{"formula": "monoclinic Y2S3(10-1) with an orthorhombic HfSi(001) overlayer", "xc": "r2SCAN+rVV10", "remark": "this method failed a lab check: work of separation", "work per unit area to separate the interface into two free surfaces [J/m²]": 1.09}